Calculated properties

## CaMnTiN3 [Pnma]
r²SCAN results
largest atomic moment: 2.88 μB
magnetisation: 0.00 T
lead of parallel spins over the best other order: -210 meV per magnetic atom

## P-3m1 La2O3(0001) on F-43m ZnS(111)A
r2SCAN+rVV10 with HSE06 band edges results
valence offset (film less substrate): -1.77 eV
conduction offset (film less substrate): 0.102 eV